Simulation summary

compound	symmetry	functional	remark	result
Li12Mn4SO11	Amm2, No. 38	PBEsol	not the ground state	unit cell volume (Z = 2) 586.9 Å³
BaAg4As2	P4_2/mnm, No. 136	r2SCAN	-	unit cell volume 301.4 Å³; number of formula units Z 2